Simulation summary

When the Mössbauer hyperfine parameters of 57Fe in HfFeRuSi [F-43m, No. 216] is calculated with r2SCAN meta-GGA, the Fe IS vs. α-Fe is 0.38 mm/s and the nuclear quadrupole splitting of Fe is 0.00 mm/s.